LDA run on Nb₅C₂ in C2/c finished: volume of the conventional unit cell = 397.3 Å³, number of atoms in the cell = 28
PET-OMat-S (machine-learned potential) run on CoNbB in P6̄2m finished: unit cell volume (9 atoms) = 99.52 Å³
PBE0+SOC run on Zn₃Pb₂S₂Te₃ in R3m finished: unit cell volume (hexagonal axes) = 932.4 Å³, number of formula units Z = 3
r2SCAN run on AlScB₂N₄ in P3m1 finished: cell volume V = 72.66 Å³, number of formula units Z = 1